First-principles data

Within DFT-r2SCAN, Tl3SnF5 (Cmcm, #63) is found to have a mass density of 6.99 g/cm³, an energy above the lowest-energy combination of other phases of 12 meV atom⁻¹ and a crystal binding energy relative to isolated atoms of 3.61 eV per atom.

Within r2SCAN+rVV10, spinel MgAl2Se4 is found to have a mass density of 4.25 g/cm³ and a crystal binding energy relative to isolated atoms of 3.99 eV per atom.

Within DFT-r2SCAN, RbMn3O6 (P2/m, #10) is found to have a mass density of 4.38 g/cm³, an energy above the lowest-energy combination of other phases of 74 meV atom⁻¹ and a crystal binding energy relative to isolated atoms of 4.75 eV per atom.

When MnNbO4 (rutile, P42/mnm) is measured, the density is 5.02 g/cm³ (293 K, pycnometry). Within r2SCAN+rVV10, MnNbO4 (I41md, #109) is found to have a mass density of 5.31 g/cm³, an energy above the lowest-energy combination of other phases of -1 meV atom⁻¹ and a crystal binding energy relative to isolated atoms of 6.20 eV per atom.

Within r2SCAN+rVV10, CsSiPTe (P21/c) is found to have a mass density of 4.33 g/cm³, an energy above the lowest-energy combination of other phases of 118 meV atom⁻¹ and a crystal binding energy relative to isolated atoms of 3.46 eV per atom.

Li2PdH3 (Pmma, #51) was studied in DFT-r2SCAN, where its mass density equals 4.21 g/cm³, its energy above the lowest-energy combination of other phases equals 17 meV atom⁻¹, its crystal binding energy relative to isolated atoms equals 2.78 eV per atom and its DOS at the Fermi level equals 0.10 per eV per atom.

SiS4 (I-42d, #122) was studied in DFT-r2SCAN, where its mass density equals 1.91 g/cm³, its energy above the lowest-energy combination of other phases equals 145 meV atom⁻¹ and its crystal binding energy relative to isolated atoms equals 3.61 eV per atom.

As measured, LiF (Fm-3m) has a cohesive energy of 849 kJ/mol (enthalpy of atomization). As measured, LiF (rock salt, Fm-3m) has a density of 2.639 g/cm³ (X-ray). wurtzite LiF (P63mc) was studied in r2SCAN+rVV10, where its mass density equals 2.21 g/cm³, its energy above the lowest-energy combination of other phases equals 44 meV atom⁻¹ and its crystal binding energy relative to isolated atoms equals 4.41 eV per atom.

Within DFT-r2SCAN, Cs2Ag3HfF12 (R-3m, #166) is found to have a mass density of 4.78 g/cm³, an energy above the lowest-energy combination of other phases of 38 meV atom⁻¹ and a crystal binding energy relative to isolated atoms of 3.98 eV per atom.

In experiments on NaBiO3 (R-3), the density is 6.5 g/cm³ (given as relative density). Within DFT-r2SCAN, sodium bismuthate (Fd-3m, #227) is found to have a mass density of 6.01 g/cm³, an energy above the lowest-energy combination of other phases of 70 meV atom⁻¹ and a crystal binding energy relative to isolated atoms of 3.58 eV per atom.

Within r2SCAN+U, Cs2Mn5O9 (P-3m1, #164) is found to have a mass density of 5.02 g/cm³.

GdTa2B6 (P63/mmc, #194) was studied in DFT-r2SCAN, where its mass density equals 10.27 g/cm³, its energy above the lowest-energy combination of other phases equals 95 meV atom⁻¹, its crystal binding energy relative to isolated atoms equals 7.00 eV per atom and its DOS at the Fermi level equals 0.17 per eV per atom.